r2SCAN and HSE06 gives La3CuO6 (space group Cmc21, orthorhombic) an ε(0) of 18. DFT (r2SCAN) gives LiCeCu2P2 (space group P-3m1, trigonal) an asymmetry parameter of the electric field gradient at P of 0.00. r2SCAN+U+rVV10 gives Cs4CoO4 (space group I-42m, tetragonal) a volume per atom of 29 A^3/atom. hybrid DFT (HSE06) gives CuAlSi2As4 (space group I-4, tetragonal) (temperature: 300, grain: 1000) a highest principal lattice thermal conductivity at 300 K from the Peierls–Boltzmann equation with the HSE06 hybrid functional of 29.67 W m-1 K-1, an isotopically pure mean κ_L at 300 K (HSE06, BTE) of 29.39 W m-1 K-1, a Γ_4ph/Γ_total of heat-carrying modes (300 K, BTE, HSE06) of 11.2 %, a κ-weighted median phonon MFP (HSE06, BTE, 300 K) of 393.8 nm, an aa component of the lattice thermal conductivity tensor at 300 K (phonon Boltzmann equation, DFT-HSE06) of 29.67 W m-1 K-1 and a b-axis lattice thermal conductivity at 300 K (HSE06, phonon BTE) of 29.67 W m-1 K-1. DFT (r2SCAN) predicts that Ag2CaCl4 (space group C2/m, monoclinic) has a modulus of rigidity (Hill average) of 7.14 GPa, a VRH Young's modulus of 19.58 GPa, a Poisson's ratio (Hill) of 0.371, a longitudinal acoustic velocity (polycrystalline average) of 3.089 km/s and an isotropic aggregate V_S of 1.399 km/s. PET-OMat-S (machine-learned potential) gives Cd4SSe3 (space group R-3m, rhombohedral) (remark: without LO-TO splitting) an ω_max(Γ) of 208 cm^-1. DD-RSH-CAM gives a Mo vacancy defect in double perovskite Ba2MgMoO6 a charge-state transition level (4+/3+) referenced to the VBM of 0.32 eV, a charge-state transition level (4+/3+) under the CBM of 4.17 eV, a charge-state transition level (2-/6-) referenced to the VBM of 3.41 eV and a charge-state transition level (2-/6-) under the CBM of 1.08 eV. r2SCAN with HSE06 band edges gives a H interstitial defect in ZnSeO3 (space group Pnma, orthorhombic) (growth conditions most conducive to defect formation) a defect formation energy ΔH_D,q (q = +1, E_F = E_V) of -0.81 eV, a defect formation energy ΔH_D,q (q = 0, E_F = E_V) of 2.25 eV and a defect formation energy ΔH_D,q (q = -1, E_F = E_V) of 5.30 eV.